DFT results

r²SCAN with HSE06 band edges gives substitutional Mg on the Cu site in BiCuW2O8 (P-1, no. 2) (remark: further charges may be stable) a (0/+) defect level above the top of the valence band of 1.82 eV and a donor ionization energy (0/+) of 0.53 eV.